GGA-PBEsol predicts that IrCo in P-6m2 has a volume of the conventional unit cell of 24.92 Å³, a number of atoms in the cell of 2 and a volume per atom of 12.46 Å³. r²SCAN gives orthorhombic Ta$_2$Nb$_2$AsN$_3$ in #25 a volume of the conventional unit cell of 99.27 Å³ and a number of atoms in the cell of 8. GGA-PBEsol gives hexagonal Sc$_7$P$_3$ in #186 a volume of the conventional unit cell (20 atoms) of 380.4 Å³. PET-OMAD-S (machine-learned potential) gives Ta4ZnGaC2 in P-6m2 a volume of the conventional unit cell (8 atoms) of 111.8 Å³ and a volume per atom of 13.97 Å³. GGA-PBEsol gives orthorhombic Na$_2$BeS$_2$ in #72 a volume of the conventional unit cell of 363.3 Å³, a number of formula units Z of 4 and a volume per atom of 18.16 Å³. r²SCAN predicts that tetragonal CeIr$_2$Sn$_2$ in #129 has a volume of the conventional unit cell (10 atoms) of 216.0 Å³. r²SCAN gives tetragonal Mn$_4$Ni$_4$Pt$_5$ in #87 a volume of the conventional unit cell of 353.3 Å³, a number of formula units Z of 2 and a volume per atom of 13.59 Å³. LDA gives 2H-WS$_2$ in #194 a volume of the conventional unit cell of 102.5 Å³ and a number of formula units Z of 2. GGA-PBEsol gives orthorhombic HfTi$_4$N$_5$ in #71 a volume of the conventional unit cell of 195.4 Å³, a number of atoms in the cell of 20 and a volume per atom of 9.770 Å³. PET-OMat-S (machine-learned potential) gives hexagonal SnC in #186 a volume of the conventional unit cell of 262.4 Å³, a number of formula units Z of 8 and a volume per atom of 16.40 Å³. r²SCAN+rVV10 predicts that monoclinic K$_2$PmYS$_4$ in #10 has a volume of the conventional unit cell of 210.2 Å³ and a number of formula units Z of 1. r²SCAN predicts that CsSbF6 in R-3 has a volume of the conventional unit cell (hexagonal axes, Z = 3) of 434.4 Å³ and a volume per atom of 18.10 Å³. MS2 predicts that tetragonal BeSO$_4$ in #82 has a volume of the conventional unit cell of 140.7 Å³ and a number of formula units Z of 2. GGA-PBEsol gives hexagonal CsO in #194 a volume of the conventional unit cell (8 atoms) of 193.9 Å³ and a volume per atom of 24.24 Å³. HSE06+D3 predicts that monoclinic Ca$_4$SO$_3$Cl$_4$ in #5 has a volume of the conventional unit cell (Z = 2) of 518.3 Å³ and a volume per atom of 21.60 Å³. PET-OMat-S (machine-learned potential) predicts that orthorhombic GaAlAsSb in #25 has a volume of the conventional unit cell of 107.3 Å³ and a number of formula units Z of 1. GGA-PBEsol predicts that hexagonal Ca$_3$NiAl$_3$Si$_2$ in #189 has a volume of the conventional unit cell (9 atoms) of 171.5 Å³. GGA-PBE predicts that hexagonal NaCu$_5$S$_3$ in #182 has a volume of the conventional unit cell of 299.9 Å³, a number of formula units Z of 2 and a volume per atom of 16.66 Å³. r²SCAN predicts that trigonal Nb$_3$Co$_2$PdSi$_3$ in #156 has a volume of the conventional unit cell of 142.7 Å³ and a number of formula units Z of 1. N12 gives BeSe in P42/mnm a volume of the conventional unit cell of 138.2 Å³, a number of formula units Z of 4 and a volume per atom of 17.28 Å³. SevenNet-l3i5 (machine-learned potential) predicts that 211 MAX phase V$_2$AlC has a volume of the conventional unit cell (8 atoms) of 96.48 Å³. r²SCAN predicts that hexagonal Sc$_3$AgAl$_3$Ge$_2$ in #189 has a volume of the conventional unit cell of 161.6 Å³ and a number of atoms in the cell of 9. GGA-PBE gives VCrIr2B2 in P-62m a volume of the conventional unit cell of 195.5 Å³ and a number of formula units Z of 3. r²SCAN predicts that orthorhombic BaCuZn$_2$ in #63 has a volume of the conventional unit cell of 362.7 Å³ and a number of atoms in the cell of 16. r²SCAN gives tetragonal Ti$_5$Se$_4$ in #87 a volume of the conventional unit cell (18 atoms) of 328.1 Å³ and a volume per atom of 18.23 Å³. r²SCAN predicts that tetragonal WMoO$_4$ in #113 has a volume of the conventional unit cell of 133.2 Å³, a number of formula units Z of 2 and a volume per atom of 11.10 Å³. r²SCAN gives triclinic Bi$_7$As$_9$O$_{24}$ in #1 a volume of the conventional unit cell of 645.2 Å³ and a number of atoms in the cell of 40. r²SCAN+rVV10 predicts that orthorhombic TlBiSn$_2$S$_6$ in #31 has a volume of the conventional unit cell of 466.0 Å³ and a number of atoms in the cell of 20. HSE gives trigonal CaAlSiH in #156 a volume of the conventional unit cell of 69.68 Å³ and a number of atoms in the cell of 4. LDA predicts that monoclinic Ti$_2$NbN$_3$ in #12 has a volume of the conventional unit cell of 114.3 Å³, a number of formula units Z of 2 and a volume per atom of 9.526 Å³. r²SCAN+rVV10 predicts that monoclinic HgPtSe$_3$ in #12 has a volume of the conventional unit cell (20 atoms) of 465.4 Å³. GGA-PBE predicts that Na2S in P63/mmc has a volume of the conventional unit cell (Z = 2) of 124.7 Å³.